Simulation summary

DFT-r2SCAN predicts that LaFe3Al9 (space group C2/m) has a second-order elastic constant C44 of 96.6 GPa, a second-order elastic constant C55 of 68.8 GPa, a second-order elastic constant C66 of 73.4 GPa, a second-order elastic constant C15 of 2.1 GPa, a second-order elastic constant C25 of -10.8 GPa and a second-order elastic constant C35 of 1.8 GPa.